Within r²SCAN, the (210) surface of Mo2O3 (space group P4/mbm) is found to have an E_surf of 0.64 J/m². The (100) surface of ZrPt2Si2 (space group P4/nmm) (5.8 Å film) was studied in optPBE-vdW (remark: doubtful: it includes the strain energy of another functional's geometry), where its E_surf equals 1.71 J/m².